Calculated properties

At the r²SCANh level, α-SrSiO3 [C2/c] shows a total spin moment per formula unit of 0.00 μB.

At the r2SCAN level, La3TcO6(BO3) [P6_3] shows a total spin moment per formula unit of 0.00 μB.

At the PBEsol level, YLuTi2O6 [P-3m1] shows a total spin moment per formula unit of 0.43 μB.

At the r²SCAN+rVV10 level, Cs(OF2)(PF6) [P-1] shows a total spin moment per formula unit of 0.00 μB.

According to revTPSS, AcB6 [Pm-3m] has a total spin moment per formula unit of 0.00 μB.

At the HSE06 level, GdSeO3Cl [Pnma] (remark: other calculations of this phase find no net moment) shows a total spin moment per formula unit of 7.00 μB.

According to r²SCAN+rVV10, Ga2C4As2N2H16Se7 [C2/c] has a total spin moment per formula unit of 0.00 μB.

At the r²SCAN-L level, NiRhF6 [P312] shows a total spin moment per formula unit of 2.98 μB.

At the r²SCANh level, LiMgAlF6 [P312] shows a total spin moment per formula unit of 0.00 μB.

According to r2SCAN, Ra3CaAm2O9 [P-3m1] has a total spin moment per formula unit of 0.00 μB.

At the LDA level, Pd3FeZn2 [P4/mmm] (remark: other calculations of this phase find no net moment) shows a total spin moment per formula unit of 3.23 μB.

At the r2SCAN level, Ba3AgCdS3F3 [P-4m2] shows a total spin moment per formula unit of 0.00 μB.